PBEsol predicts that orthorhombic ZrTaCo intermetallic in Fmmm has a unit cell volume of 386.5 Å³, a number of formula units Z of 8 and a volume per atom of 16.10 Å³.

r2SCAN gives monoclinic Ti5Ge2Si3 in P2/m a unit cell volume of 148.7 Å³ and a number of atoms in the cell of 10.

r2SCAN+U gives Np6PuO12 in P-1 a unit cell volume of 294.3 Å³, a number of formula units Z of 1 and a volume per atom of 15.49 Å³.

r2SCAN gives trigonal mercury hydride Hg2H in P-3m1 a unit cell volume (3 atoms) of 55.05 Å³.